DFT results

With SevenNet-l3i5+D3(BJ) (machine-learned potential), we obtain for ScFClI (R3m) a cell volume V (hexagonal axes, 12 atoms) of 258.2 Å³.

With BLYP, we obtain for CdSe (P3121, no. 152) a cell volume V of 166.0 Å³ and a number of formula units Z of 3.